Computed values

compound; symmetry; method; remark; result
Fe3LaSr2O9; P-3m1, #164; r2SCAN meta-GGA; -; unit cell volume (15 atoms) 171.5 Å³
Ir2MoB4; Immm, #71; MACE-MPA-0 (machine-learned potential); doubtful: it relaxed to a cell whose proportions differ from the given one's by over 8%; "unit cell volume 135.6 Å³; number of formula units Z 2; volume per atom 9.687 Å³"